DFT results

r2SCAN meta-GGA predicts that TeSO4 (space group Cc) has a calculated band-gap energy of 3.3 eV.